DFT results

r2SCAN meta-GGA run on Ti6Ga2N [P4/mmm, no. 123] (remark: metallic, and in good metals electrons carry most of the heat) finished: B/G = 2.29, longitudinal elastic wave velocity (v_l) = 6.41 km s⁻¹, shear-wave speed c_s = 3.37 km s⁻¹, mean sound speed = 3.77 km s⁻¹, Debye characteristic temperature = 456 K, minimum lattice thermal conductivity κ_min = 1.2 W/(m K)
r2SCAN meta-GGA run on Sc4In2O [I4/mmm, no. 139] finished: density = 4.93 g/cc, decomposition energy ΔE_d (compound minus competing phases) = 54 meV/atom, atomization energy per atom = 4.65 eV per atom, electronic density of states at the Fermi level N(E_F) = 0.19 per eV per atom